Computed values

r2SCAN run on CePtSnH2 (P63/mmc) finished: E_hull = 0.0 meV/atom, cohesive energy = 4.30 eV atom⁻¹, D(EF) = 0.35 per eV per atom, unrenormalised electronic heat capacity coefficient = 4.15 mJ/(mol K²), ρ = 9.71 g/cm³, DFT+SOC formation energy = -0.781 eV atom⁻¹
r2SCAN run on Dy2Ti3Si4 (P41212) finished: E_hull = 0.0 meV/atom, D(EF) = 0.61 per eV per atom, unrenormalised electronic heat capacity coefficient = 12.96 mJ/(mol K²), ρ = 6.01 g/cm³, net magnetic moment excluding 4f moments = 1.38 μB per formula unit
r2SCAN run on Hf3MnAl3Si2 (P-62m) finished: E_hull = 94 meV/atom, cohesive energy = 5.25 eV atom⁻¹, D(EF) = 0.39 per eV per atom, unrenormalised electronic heat capacity coefficient = 8.37 mJ/(mol K²), ρ = 8.27 g/cm³, DFT+SOC formation energy = -0.533 eV atom⁻¹
r2SCAN run on PuMo2Si2C (P4/mmm) finished: E_hull = 0.0 meV/atom, cohesive energy = 5.70 eV atom⁻¹, D(EF) = 0.33 per eV per atom, unrenormalised electronic heat capacity coefficient = 4.62 mJ/(mol K²), ρ = 8.93 g/cm³, DFT+SOC formation energy = -0.451 eV atom⁻¹